Computed values

Crystal	Space group	Theory	Average effective mass of the heavier carrier [mₑ]	Average effective mass m* of the heavier charge carrier relative to that of the lighter one
mercury(II) orthoborate	R-3c, rhombohedral	r2SCAN+rVV10	3.34	2.64
K2ZrTeO6	Fm-3m, cubic	r2SCAN	2.00	4.74